[r²SCAN shifted to the HSE06 gap] monoclinic Ag₂HgGeSeS₃ (No. 8): refractive index at 589 nm (along b) = 2.85, refractive index at 589 nm (at 6° from a) = 2.96, refractive index at 589 nm (nearly perpendicular to the ab plane) = 3.01
[r²SCAN+rVV10] monoclinic La₃YP₄ (lanthanum yttrium phosphide) (No. 13): volume = 26 Å³/atom